Mg2Zn4S5Se (Pmm2) by MACE-MPA-0 (machine-learned potential) → cell volume 209.1 Å³, number of atoms in the cell 12, volume per atom 17.42 Å³
Ge1 In4 N6 Zn1 (Cm, No. 8) by optB88-vdW → cell volume (24 atoms) 353.5 Å³, volume per atom 14.73 Å³
Co1 Cu1 Ni1 (P4mm, No. 99) by r²SCAN → cell volume 65.67 Å³, number of formula units Z 2, volume per atom 10.94 Å³
Ba1 Cu3 O4 (Cmmm, No. 65) by PET-OMat-S (machine-learned potential) → cell volume 248.6 Å³, number of atoms in the cell 16, volume per atom 15.53 Å³
Cd1 Sb2 (P4_12_12, No. 92) by r²SCANh → cell volume 857.8 Å³, number of atoms in the cell 24
Sr3YSi4 (Cm) by PET-OMAD-S (machine-learned potential) → cell volume 399.3 Å³, number of atoms in the cell 16
Ag1 H4 N1 S4 W1 (I-4, No. 82) by r²SCAN+D3(BJ) → cell volume (Z = 2) 364.4 Å³, volume per atom 16.56 Å³
O8 Ti1 V2 W1 (Pm, No. 6) by PET-OMat-S (machine-learned potential) → cell volume 132.7 Å³, number of formula units Z 1